1. copper magnesium tin selenide (Cu$_2$MgSnSe$_4$) (P$\bar{4}$2m), absolute temperature 300 K: DFT (r2SCAN) κ$_L$ along a 5.4 W/m·K, lattice thermal conductivity along the b axis 5.4 W/m·K, c-axis lattice thermal conductivity 4.7 W/m·K
2. RbCr5Se8 (C2/m), at 300 K: DFT (r2SCAN) κ$_L$ along a 1.9 W/m·K, lattice thermal conductivity along the b axis 4.0 W/m·K, c-axis lattice thermal conductivity 1.4 W/m·K
3. GaNiDy$_3$Se$_7$ (P6$_3$), absolute temperature 300 K: DFT (r2SCAN) κ$_L$ along a 0.82 W/m·K, lattice thermal conductivity along the b axis 0.82 W/m·K, c-axis lattice thermal conductivity 1.4 W/m·K
4. SrCaGa4O8 (Imm2), at 300 K: DFT (r2SCAN) κ$_{lat}$ 1.6 W/m·K, lattice thermal conductivity without isotope scattering 1.6 W/m·K, polycrystalline lattice thermal conductivity (100 nm grain size) 1.5 W/m·K, lattice thermal diffusivity 0.69 mm²/s, constant-volume volumetric heat capacity ρc_v 2.36 MJ/(m³ K), specific-heat-weighted anharmonic phonon linewidth in percent of frequency 5.5
5. Ga$_5$As$_3$S$_3$ (Pmm2), absolute temperature 300 K: DFT (r2SCAN) κ$_{lat}$ 14 W/m·K, lattice thermal conductivity without isotope scattering 14 W/m·K, polycrystalline lattice thermal conductivity (100 nm grain size) 6.1 W/m·K, lattice thermal diffusivity 8.2 mm²/s, constant-volume volumetric heat capacity ρc_v 1.66 MJ/(m³ K), specific-heat-weighted anharmonic phonon linewidth in percent of frequency 0.84
6. Ba2H3I (P-3m1), at 300 K: DFT (r2SCAN) κ$_{lat}$ 2.2 W/m·K, lattice thermal conductivity without isotope scattering 2.2 W/m·K, polycrystalline lattice thermal conductivity (100 nm grain size) 1.9 W/m·K, lattice thermal diffusivity 1.8 mm²/s, constant-volume volumetric heat capacity ρc_v 1.22 MJ/(m³ K), specific-heat-weighted anharmonic phonon linewidth in percent of frequency 4.8
7. lithium ditungstate (Li$_2$W$_2$O$_7$) (P$\bar{1}$), absolute temperature 600 K: DFT (r2SCAN) κ$_L$ along a 3.0 W/m·K, lattice thermal conductivity along the b axis 1.7 W/m·K, c-axis lattice thermal conductivity 2.2 W/m·K
8. scheelite-type holmium orthovanadate, absolute temperature 600 K: DFT (r2SCAN) κ$_{lat}$ 3.5 W/m·K, lattice thermal conductivity without isotope scattering 3.5 W/m·K, polycrystalline lattice thermal conductivity (100 nm grain size) 2.9 W/m·K, lattice thermal diffusivity 1.1 mm²/s, constant-volume volumetric heat capacity ρc_v 3.25 MJ/(m³ K), specific-heat-weighted anharmonic phonon linewidth in percent of frequency 3.6
9. AlCuLa$_2$S$_5$ (Cmc2$_1$), absolute temperature 600 K: DFT (r2SCAN) κ$_L$ along a 1.5 W/m·K, lattice thermal conductivity along the b axis 0.68 W/m·K, c-axis lattice thermal conductivity 0.82 W/m·K
10. PbCdOCl2 (P21/c), at 300 K: DFT (r2SCAN) κ$_L$ along a 0.73 W/m·K, lattice thermal conductivity along the b axis 0.64 W/m·K, c-axis lattice thermal conductivity 1.3 W/m·K
11. GaLaCaO$_4$ (Pnma), absolute temperature 600 K: DFT (r2SCAN) κ$_L$ along a 2.5 W/m·K, lattice thermal conductivity along the b axis 4.1 W/m·K, c-axis lattice thermal conductivity 3.4 W/m·K
12. Ba$_5$Se$_4$S (Immm), absolute temperature 600 K: r2SCAN+rVV10 κ$_L$ along a 2.9 W/m·K, lattice thermal conductivity along the b axis 2.8 W/m·K, c-axis lattice thermal conductivity 2.4 W/m·K
13. Ca$_4$As$_2$S (I$\bar{4}$2d), absolute temperature 300 K: DFT (r2SCAN) κ$_L$ along a 1.8 W/m·K, lattice thermal conductivity along the b axis 1.8 W/m·K, c-axis lattice thermal conductivity 2.2 W/m·K
14. sodium orthogermanate (Na$_4$GeO$_4$) (P$\bar{1}$), absolute temperature 600 K: DFT (r2SCAN) κ$_L$ along a 1.9 W/m·K, lattice thermal conductivity along the b axis 2.0 W/m·K, c-axis lattice thermal conductivity 2.0 W/m·K
15. Ga$_2$MgTe$_2$Se$_2$ (P1), absolute temperature 600 K: r2SCAN+rVV10 κ$_{lat}$ 2.5 W/m·K, lattice thermal conductivity without isotope scattering 2.5 W/m·K, polycrystalline lattice thermal conductivity (100 nm grain size) 1.6 W/m·K, lattice thermal diffusivity 1.7 mm²/s, constant-volume volumetric heat capacity ρc_v 1.43 MJ/(m³ K), specific-heat-weighted anharmonic phonon linewidth in percent of frequency 2.2
16. SrZnNiP$_2$O$_8$ (P$\bar{1}$), absolute temperature 600 K: r2SCAN+U κ$_{lat}$ 1.6 W/m·K, lattice thermal conductivity without isotope scattering 1.6 W/m·K, polycrystalline lattice thermal conductivity (100 nm grain size) 1.4 W/m·K, lattice thermal diffusivity 0.52 mm²/s, constant-volume volumetric heat capacity ρc_v 3.09 MJ/(m³ K), specific-heat-weighted anharmonic phonon linewidth in percent of frequency 5.4